Calculated properties

praseodymium orthoborate (Pnma, No. 62), point defect Mg_{Pr} / r2SCAN with HSE06 band edges / unpaired electron count excluding 4f shells at charge +1: 0.00 / unpaired electron count excluding 4f shells at charge 0: 1 / unpaired electron count excluding 4f shells at charge -1: 0.00
rhombohedral SmOF, magnesium dopant on a samarium site / r2SCAN with HSE06 band edges (remark: further charges may be stable) / unpaired electron count excluding 4f shells at charge 0: 1 / unpaired electron count excluding 4f shells at charge -1: 0.00
thulium oxide iodide (P4/nmm, No. 129), point defect Zr_{Tm} / r2SCAN+rVV10 with HSE06 band edges / unpaired electron count excluding 4f shells at charge +1: 0.00 / unpaired electron count excluding 4f shells at charge 0: 1
orthorhombic Al5As3S3 (Pmm2), Pr incorporated on the Al sublattice, on the 2g position, fractional coordinates 0, 0.35, 0.03 / r2SCAN with HSE06 band edges / unpaired electron count excluding 4f shells at charge +1: 1 / unpaired electron count excluding 4f shells at charge 0: 0.00